Crystal & Symmetry & System & Method & Remark & Result \\
\hline
Fm-3m Ir(100) on P-4m2 InGaAs2(001) [zincblende (100)] & - & - & r2SCAN+rVV10 & this method failed a lab check: work of separation & work of separation W$_{sep}$ 3.08 J m-2 \\
WO$_3$ & Pm$\bar{3}$m, No. 221 & Cu at the W position, doped with 6.25% copper & DFT (PBEsol) & - & max. atomic spin moment m$_s$ 1.032 Bohr magnetons \\
chalcopyrite AgAlSe$_2$ & - & - & revTPSS & - & ΔH$_f$ -0.6 eV per atom \\
C$_7$H$_8$N$_2$O$_8$ & P$\bar{1}$, No. 2 & - & r2SCAN+rVV10 & - & energy above the hull (EAH) 161 meV per atom; crystal binding energy relative to isolated atoms 4.93 eV per atom; D$_{calc}$ 1.86 g/cm3 \\
SrCa$_2$O$_3$ & P$\bar{3}$m1, No. 164 & Ru interstitial defect & r2SCAN, against HSE06's band edges & - & donor ionization energy ΔE$_D$ from the conduction band edge 1.86 eV; acceptor ionization energy 3.78 eV; deepest defect transition level, from the nearer of the VBM and CBM 2.44 eV \\
Zr$_3$Ir$_2$Zn & P4/mmm, No. 123 & Mössbauer signal from 193Ir nuclei & r2SCAN meta-GGA & - & Ir Mössbauer isomer shift with respect to iridium metal 1.68 mm/s \\
RbCaTiBr$_6$ & C2/c, No. 15 & - & r2SCAN+U+rVV10 & - & spontaneous magnetization 0.037 T \\
NbCoCu4 & F-43m & - & HSE06 hybrid DFT & - & theoretical band gap 0.0 eV \\